## monoclinic Zr₂Ti₃N₆ [C2/m]
r²SCAN results
net magnetic moment: 0.00 μB per formula unit

## tetragonal Ag₂HgSiS₄ [I4̄2m]
r²SCAN results
net magnetic moment: 0.00 μB per formula unit

## Ta3FeNi [Cmme]
vdW-DF2 results
remark: another spin order may be lower
net magnetic moment: 1.40 μB per formula unit

## tetragonal Ti₂CoCu [P4/mmm]
GGA-PBEsol results
net magnetic moment: 0.41 μB per formula unit

## cubic CsLiGe₂ [Fd3̄m]
r²SCAN results
net magnetic moment: 0.00 μB per formula unit

## CuAu-ordered Ga₂AsP
HSE results
net magnetic moment: 0.00 μB per formula unit

## orthorhombic MgCrVO₄ [Imma]
r²SCAN+U results
net magnetic moment: 1.00 μB per formula unit

## tetragonal Mn₂FePb [P4/mmm]
WC results
remark: another spin order may be lower
net magnetic moment: 7.73 μB per formula unit

## Nb3VO5 [P-1]
r²SCAN+U results
net magnetic moment: 0.00 μB per formula unit

## Ta2C [Pnnm]
GGA-PBE results
net magnetic moment: 0.00 μB per formula unit

## cubic Cu₂FeAl [Fm3̄m]
AM05 results
remark: not the ground state
net magnetic moment: 2.58 μB per formula unit

## Al(SCN)S [P21/m]
LDA results
net magnetic moment: 0.00 μB per formula unit

## tetragonal Ag₃SbS₄ [I4̄2m]
r²SCAN+rVV10 results
net magnetic moment: 0.00 μB per formula unit

## CdZnS2 [P-4m2]
r²SCAN+rVV10 results
net magnetic moment: 0.00 μB per formula unit

## tetragonal DyAu₈In [P4/m]
GGA-PBE results
remark: 4f moments left out
net magnetic moment: 0.00 μB per formula unit

## monoclinic V₂Sn₃Se₁₀ [C2/m]
HSE06+D3(BJ) results
remark: another spin order may be lower
net magnetic moment: 3.10 μB per formula unit

## Ni2Pd5Se4 [P21212]
r²SCAN results
remark: the magnetic order is undecided
net magnetic moment: 0.67 μB per formula unit

## orthorhombic AcHg₂In [Cmcm]
r²SCAN+rVV10 results
net magnetic moment: 0.00 μB per formula unit

## tetragonal Sr₃VO₅ [I4/mcm]
PBE+U results
net magnetic moment: 0.00 μB per formula unit

## tetragonal Ni₂OsO₄ [I4₁/amd]
r²SCAN+U results
net magnetic moment: 0.00 μB per formula unit

## orthorhombic KNdTi₂O₆ [Amm2]
r²SCAN results
remark: 4f moments left out
net magnetic moment: 0.00 μB per formula unit

## orthorhombic CuSe₃Br [Pmna]
GGA-PBE results
net magnetic moment: 0.00 μB per formula unit

## tetragonal Cu₂NiCo [P4/mmm]
LDA (VWN) results
remark: another spin order may be lower
net magnetic moment: 2.22 μB per formula unit

## trigonal Nb₂VN₃ [P3̄m1]
GGA-PBEsol results
net magnetic moment: 0.00 μB per formula unit